Calculated properties

r²SCAN+rVV10 run on InZnLa6 [P4/mmm] finished: unit cell volume (8 atoms) = 246.2 Å³
rVV10 run on NiPS3 [C2/m] finished: unit cell volume (20 atoms) = 378.2 Å³
rVV10 run on ZnHoCsTe3 [Cmcm] finished: unit cell volume = 870.2 Å³, number of atoms in the cell = 24
DFT-LDA run on CdSiN2 [R3m] finished: unit cell volume (hexagonal axes) = 142.5 Å³, number of formula units Z = 3, volume per atom = 11.88 Å³
r²SCAN+rVV10 run on Mo3WS3Te5 [Cm] finished: unit cell volume = 548.4 Å³, number of formula units Z = 2
rev-vdW-DF2 run on Al4GaInP2Sb4 [Cm] finished: unit cell volume = 662.9 Å³, number of formula units Z = 2
r²SCAN+U run on V2O5 [P-4m2] finished: unit cell volume = 176.1 Å³, number of formula units Z = 2, volume per atom = 12.58 Å³
rigid-ion Morse (force field) run on TiSr4GeO8 [Cmmm] finished: unit cell volume = 377.5 Å³, number of formula units Z = 2
r2SCAN meta-GGA run on Co2Ni2GePb [P4mm] finished: unit cell volume = 83.11 Å³, number of atoms in the cell = 6
HSEsol run on MgSeO4 [Imma] finished: unit cell volume = 269.5 Å³, number of atoms in the cell = 24
HSE06 hybrid DFT run on NbLaO4 [Cmc21] finished: unit cell volume (24 atoms) = 326.7 Å³, volume per atom = 13.61 Å³
PET-MAD-S 1.6 (machine-learned potential) run on K2PtH4 [I4/mmm] finished: unit cell volume = 253.8 Å³, number of atoms in the cell = 14
DFT (PBE) run on alpha-quartz GeO2 [P3221] finished: unit cell volume = 129.6 Å³, number of formula units Z = 3
r2SCAN meta-GGA run on ScV2MoC3H [R3m] finished: unit cell volume (hexagonal axes, 24 atoms) = 232.1 Å³
revPBE+D3(BJ) run on Bi2TeSe [P3m1] finished: unit cell volume = 366.3 Å³, number of formula units Z = 3, volume per atom = 30.53 Å³
DFT-LDA run on ScAlN2 [P4/mmm] finished: unit cell volume = 38.75 Å³, number of atoms in the cell = 4
r²SCAN+D3(BJ) run on Bi2Hg3I2 [P-1] finished: unit cell volume (7 atoms) = 266.2 Å³
r2SCAN meta-GGA run on AcGe [Cmcm] finished: unit cell volume = 242.0 Å³, number of formula units Z = 4
r2SCAN meta-GGA run on AgBa2NaBr6 [R3] finished: unit cell volume (hexagonal axes) = 1045 Å³, number of atoms in the cell = 30
HSE06 hybrid DFT run on In2Ca3Ge3O12 [Ia-3d] finished: unit cell volume = 2008 Å³, number of formula units Z = 8
EAM (force field) run on Pt2Ni [Fm-3m] finished: unit cell volume (Z = 4) = 176.5 Å³
EAM (force field) run on B2 CoAl [Pm-3m] finished: unit cell volume = 26.15 Å³, number of formula units Z = 1
DFT (PBEsol) run on H4B2O4 [P21/c] finished: unit cell volume (Z = 4) = 385.2 Å³
r²SCAN+SOC run on PtMo2C [P-3m1] finished: unit cell volume (4 atoms) = 51.75 Å³, volume per atom = 12.94 Å³
HSE06 hybrid DFT run on WNiBa2O6 [Fm-3m] finished: unit cell volume (40 atoms) = 524.8 Å³
HSE06 hybrid DFT run on LiClO4 [Pnma] finished: unit cell volume = 294.5 Å³, number of formula units Z = 4
PET-OMat-S (machine-learned potential) run on orthorhombic NiGe [Pnma] finished: unit cell volume = 109.1 Å³, number of formula units Z = 4
GFN1-xTB (tight binding) run on GaInN2 [P3m1] finished: unit cell volume = 59.93 Å³, number of atoms in the cell = 4, volume per atom = 14.98 Å³
optB86b-vdW run on orthorhombic InS finished: unit cell volume = 188.5 Å³, number of formula units Z = 4
DFT (PBEsol) run on Al3Zr5C [P63/mcm] finished: unit cell volume (Z = 2) = 326.9 Å³
SevenNet-l3i5 (machine-learned potential) run on B2 RuTi finished: unit cell volume (Z = 1) = 29.34 Å³, volume per atom = 14.67 Å³
r²SCAN+rVV10 run on Al3AgAs2Te2 [P-4m2] finished: unit cell volume (8 atoms) = 210.2 Å³, volume per atom = 26.28 Å³